DFT results

La3Ag (space group P4/mmm) / PET-OMat-S (machine-learned potential) / lowest zone-centre optic mode frequency (negative when imaginary): 45.84 cm-1
Cr3N (space group P6_322, hexagonal) / PET-OMat-S (machine-learned potential) / lowest zone-centre optic mode frequency (negative when imaginary): 123.6 cm-1
zinc blende SiC, under biaxial strain of +1% in the (111) plane / GGA-PBEsol / lowest zone-centre optic mode frequency (negative when imaginary): 768.7 cm-1
Mg2Sb2O7 (space group C2/m, monoclinic) / HSE / lowest zone-centre optic mode frequency (negative when imaginary): 77.21 cm-1
MgHfZn (space group P4/nmm, tetragonal) / MACE-MPA-0 (machine-learned potential) (remark: doubtful: it relaxed to a cell whose proportions differ from the given one's by over 8%) / lowest zone-centre optic mode frequency (negative when imaginary): 76.60 cm-1
Co2Al2Si (space group P-3m1, trigonal) / HISS / lowest zone-centre optic mode frequency (negative when imaginary): 252.4 cm-1
W3TaGeSi7 (space group P4mm) / GGA-PBEsol / lowest zone-centre optic mode frequency (negative when imaginary): 87.47 cm-1 / phonon-induced electrical resistivity parallel to the basal plane at 300 K: 15.85 μΩ·cm / 300 K lattice-scattering resistivity along c: 31.34 μΩ·cm / electron-phonon coupling constant λ: 0.184 / electron mean free path at 300 K: 17.37 nm
BaZrS4 (space group C2/c, monoclinic) / SevenNet-l3i5 (machine-learned potential) / lowest zone-centre optic mode frequency (negative when imaginary): 25.27 cm-1
Ba3O2S (space group P-3m1, trigonal) / MACE-MPA-0 (machine-learned potential) / lowest zone-centre optic mode frequency (negative when imaginary): 37.47 cm-1
InGaAlN3 (space group P3m1, trigonal), under biaxial strain of -2% in the (11-20) plane / r²SCAN / lowest zone-centre optic mode frequency (negative when imaginary): 91.79 cm-1 / directionally averaged lattice thermal conductivity κL at 300 K: 69.64 W m-1 K-1 / phonon thermal conductivity perpendicular to the c-axis at 300 K: 83.97 W m-1 K-1 / c-axis lattice thermal conductivity at 300 K: 40.99 W m-1 K-1 / Tr(κL)/3 at 300 K with zero isotopic mass variance: 71.64 W m-1 K-1
Li2BeSiTe4 (space group I-4, tetragonal), P = 6 GPa / r²SCAN / lowest zone-centre optic mode frequency (negative when imaginary): 49.20 cm-1 / relative permittivity εr (electronic contribution, averaged over directions): 6.747 / n∞ (orientational average): 2.598
MgCdHg2Se4 (space group I-42m) / PET-OMAD-S (machine-learned potential) / lowest zone-centre optic mode frequency (negative when imaginary): 19.26 cm-1 / directionally averaged lattice thermal conductivity κL at 300 K: 0.766 W m-1 K-1 / phonon thermal conductivity perpendicular to the c-axis at 300 K: 0.831 W m-1 K-1 / c-axis lattice thermal conductivity at 300 K: 0.635 W m-1 K-1 / Tr(κL)/3 at 300 K with zero isotopic mass variance: 0.770 W m-1 K-1
MnTlSn (space group I4mm, tetragonal) / MACE-MPA-0 (machine-learned potential) / lowest zone-centre optic mode frequency (negative when imaginary): 40.96 cm-1
ordered Hg0.5Mg0.5Se (space group Pmc2_1, orthorhombic), +3.6% biaxial (001) strain at constant perpendicular cell length / r²SCAN / lowest zone-centre optic mode frequency (negative when imaginary): 23.51 cm-1
ordered Zn2Ga0.5Al0.5 (space group Pmmm, orthorhombic) / GGA-PBEsol / lowest zone-centre optic mode frequency (negative when imaginary): 63.04 cm-1
CaY2Cu2Au (space group I4mm, tetragonal), fixed CaY2Pt2Au cell / MACE-MPA-0 (machine-learned potential) / lowest zone-centre optic mode frequency (negative when imaginary): 33.41 cm-1
stannite Cu2CdGeSe4 (space group I-42m, tetragonal), -0.8% axial strain in the [100] direction / GGA-PBEsol / lowest zone-centre optic mode frequency (negative when imaginary): 43.73 cm-1
MgZn2S3 (space group P3m1), on the lattice of MgCd2S3 / HSE / lowest zone-centre optic mode frequency (negative when imaginary): 42.40 cm-1
Al3PAs2 (space group P3m1, trigonal), +1% axial strain in the [1-100] direction / r²SCAN / lowest zone-centre optic mode frequency (negative when imaginary): 72.94 cm-1 / directionally averaged lattice thermal conductivity κL at 300 K: 59.88 W m-1 K-1 / phonon thermal conductivity perpendicular to the c-axis at 300 K: 66.94 W m-1 K-1 / c-axis lattice thermal conductivity at 300 K: 45.76 W m-1 K-1 / Tr(κL)/3 at 300 K with zero isotopic mass variance: 59.88 W m-1 K-1
BeHgCdS3 (space group Imm2, orthorhombic) / r²SCAN / lowest zone-centre optic mode frequency (negative when imaginary): 24.38 cm-1
Cs2InH5 (space group P4/mmm, tetragonal) / GGA-PBEsol / lowest zone-centre optic mode frequency (negative when imaginary): 44.77 cm-1 / relative permittivity εr (electronic contribution, averaged over directions): 3.796 / n∞ (orientational average): 1.948
In2Ga2AlAs5 (space group I-4m2), +0.8% biaxial strain in the (001) plane / GGA-PBEsol / lowest zone-centre optic mode frequency (negative when imaginary): 46.27 cm-1
orthorhombic WB / optB88-vdW / lowest zone-centre optic mode frequency (negative when imaginary): 139.9 cm-1
WMoTaC3 (space group P-6), on the lattice of WMoCrC3 / r²SCAN / lowest zone-centre optic mode frequency (negative when imaginary): 183.3 cm-1
Ti3Mo2Co (space group P4/mmm) / PET-OMat-S (machine-learned potential) / lowest zone-centre optic mode frequency (negative when imaginary): 77.59 cm-1
CuIn4Sb4S (space group R3m, rhombohedral) / GGA-PBEsol / lowest zone-centre optic mode frequency (negative when imaginary): -87.13 cm-1
Ca2BiSb2 (space group Immm, orthorhombic) / PET-MAD-S 1.6 (machine-learned potential) / lowest zone-centre optic mode frequency (negative when imaginary): 53.75 cm-1
NiZn2Si (space group I-4m2) / GGA-PBEsol / lowest zone-centre optic mode frequency (negative when imaginary): 130.8 cm-1
AgNi2AlO4 (space group I-42m, tetragonal) / PET-OMat-S (machine-learned potential) / lowest zone-centre optic mode frequency (negative when imaginary): 69.89 cm-1
Ca3ZnO4 (space group Cmmm) / rigid-ion Morse (force field) / lowest zone-centre optic mode frequency (negative when imaginary): -75.55 cm-1
C8H12N4 (space group P-1, triclinic), P = 2 GPa / r²SCAN+D3(BJ) / lowest zone-centre optic mode frequency (negative when imaginary): 93.39 cm-1
Ni7Au (space group Fm-3m) / HSE (remark: doubtful: the cells may be in different spin or electronic states, so their differences needn't come from the stated change) / lowest zone-centre optic mode frequency (negative when imaginary): 108.7 cm-1